AgInO in Cmme by MACE-MPA-0 (machine-learned potential) => unit cell volume 243.8 Å³, number of atoms in the cell 12
BiLiSe3 in R-3c by GGA-PBE => unit cell volume (hexagonal axes) 775.6 Å³, number of formula units Z 6, volume per atom 25.85 Å³
Al4SeS3 in P3m1 by PET-OMat-S+D3(BJ) (machine-learned potential) => cell volume V 177.5 Å³, number of formula units Z 1
PtSn4S5Se5 in Cm by rev-vdW-DF2 => cell volume (Z = 2) 717.0 Å³, volume per atom 23.90 Å³
ZnPt6W in P4/mmm by SevenNet-0 (machine-learned potential) => cell volume 124.5 Å³, number of atoms in the cell 8, volume per atom 15.56 Å³
NiBa2O2F2 in I4/mmm by SevenNet-l3i5 (machine-learned potential) => cell volume 249.0 Å³, number of formula units Z 2
AuBe5-type Ni5Zr by r²SCAN => conventional cell volume (Z = 4) 293.8 Å³
Zn2SSe in P3m1 by PBE+D3(BJ) => unit-cell volume 84.70 Å³, number of formula units Z 1
Al2CaSi2 in P-3m1 by PET-OMat-S (machine-learned potential) => conventional cell volume 106.2 Å³, number of atoms in the cell 5
AuAgTl2Cl4 in Fmmm by r²SCAN => unit cell volume 904.0 Å³, number of formula units Z 4, volume per atom 28.25 Å³
W3Ta2Nb in Amm2 by r²SCAN => cell volume V 201.5 Å³, number of atoms in the cell 12
YSc3InN5 in Imm2 by GGA-PBEsol => unit cell volume (20 atoms) 241.7 Å³